Computed values

When Fe₇Co (R-3m, #166) is calculated with DFT (r2SCAN), the magnetic moment on the cobalt atom is 1.94 μ_B. When a Bi₂MoO₆(100)/AlAs(110) junction is calculated with r²SCAN+rVV10 with HSE06 band edges, the valence band discontinuity ΔE_v (positive if higher in Bi₂MoO₆) is -2.60 eV and the conduction band discontinuity ΔE_c (positive if higher in Bi₂MoO₆) is -1.54 eV.